Calculated properties

Task: estimate the r2SCAN+rVV10 result for KTlCu2Cl6 (#148).
Answer: volume 27 A^3/atom